First-principles data

r2SCAN run on TaVCo2 (space group P2_1/m, monoclinic), at 8 GPa finished: longest Ta–X distance (X = first-shell neighbor) = 3.222 Å, volume strain εV = -3.074 %
HSE06 run on ScAs3O9 (space group Cc, monoclinic) finished: high-frequency dielectric constant ε∞ = 2.85, n = 1.69, birefringence magnitude = 0.027, normal-incidence reflectivity from ε∞ = 0.066, αe = 17.5 Å³ per formula unit
r2SCAN run on LaFeAl4 (space group Pmma) finished: d ln μ/d ln V of the magnetic moment μ = 2.25, bulk modulus under hydrostatic loading = 79.6 GPa
PBEsol run on Sn5Ge4Si3 (space group P3m1, trigonal) finished: G_Hill = 29.06 GPa, Young's modulus (Voigt–Reuss–Hill average) = 74.49 GPa, elastic stiffness c11 = 94.02 GPa, elastic stiffness c12 = 41.02 GPa, elastic stiffness c13 = 30.49 GPa, elastic stiffness c33 = 120.1 GPa
HSE06+SOC run on Al2SiS (space group I-42d, tetragonal) finished: σaa/τ at zero doping and T = 900 K = 0.00025 ×10¹⁸ per Ω m s, intrinsic c-axis conductivity per unit relaxation time (σc/τ) at T = 900 K = 0.00028 ×10¹⁸ per Ω m s
HSE06 run on C16H12CoN2O4 (space group Cc) finished: computed band gap Eg = 2.96 eV
r2SCAN run on La3Y4S8 (space group C2/m, monoclinic) finished: Drude plasma frequency = 3.71 eV, r.m.s. Fermi speed = 5.95 ×10⁵ m/s, product of resistivity and mean free path = 23.0 ×10⁻¹⁶ Ω m², ωp,min = 3.67 eV, largest intraband plasma frequency = 3.75 eV, resistivity–mean free path product along the best axis = 22.6 ×10⁻¹⁶ Ω m²
DD-RSH-CAM run on MgGeP2 (space group I-42d) finished: computed Eg^dir = 2.112 eV; vs experiment: MgGeP2 (sphalerite, F-43m): band gap 2.0 eV
r2SCAN with HSE06 band edges run on Zn4B6O13 (space group I-43m, cubic), nitrogen substituting for oxygen (N_O), site 2a at 0 0 0 finished: (0/-) thermodynamic transition level above the valence band edge = 2.02 eV, (0/-) thermodynamic transition level below the conduction band edge = 3.46 eV
r2SCAN run on NdZn2 (space group Imma, orthorhombic) finished: Vzz(Zn) = 2.78 ×10²¹ V/m², (Vxx − Vyy)/Vzz at the Zn site = 0.24, magnitude of the Zn quadrupole coupling constant = 8.21 MHz, highest NQR transition frequency for Zn = 2.44 MHz
r2SCAN+U run on NaNi4(PO4)3 (space group Pnnm) finished: average electron effective mass = 11.00 m0
HISS+SOC run on Ba2SeTe (space group P4/mmm, tetragonal), (110) surface plane, 16.9 Å film finished: surface electron affinity = 2.33 eV
r2SCAN run on Cd2Ge2AsP3 (space group C2, monoclinic), -1% uniaxial strain along [100] finished: lowest zone-center optical phonon frequency (negative if imaginary) = 58.34 cm⁻¹
r2SCAN run on Cd2SnGeAs4 (space group I-4, tetragonal) finished: magnetization M = 0.00 μB per atom
r2SCAN run on ZrOSe (space group P213), at 600 K finished: phonon frequency below which 50% of the heat is carried = 63 cm⁻¹, phonon frequency below which 90% of the heat is carried = 144 cm⁻¹
r2SCAN run on LiLaMg2Ge2 (space group P-3m1, trigonal) finished: (Vxx − Vyy)/Vzz at the Mg site = 0.00, magnitude of the Mg quadrupole coupling constant = 2.75 MHz, highest NQR transition frequency for Mg = 0.825 MHz, Vzz(Ge) = 1.97 ×10²¹ V/m², (Vxx − Vyy)/Vzz at the Ge site = 0.00, magnitude of the Ge quadrupole coupling constant = 9.35 MHz